Calculated properties

formula; symmetry; theory; spin polarization at the Fermi level [%]
RhMgCuO4; Imma, No. 74; r2SCAN+U; 100